{"compound": "orthorhombic Nb3Ru", "space_group": "Cmcm, #63", "method": "r²SCAN", "interband part of Im ε(ω) at a photon energy of 3 eV": 20, "interband part of Im ε(ω) at a photon energy of 5 eV": 16}